We ran GGA-PBEsol on Bi2NClI2 (space group #115) and found that its unit-cell volume (6 atoms) is 168.7 Å³.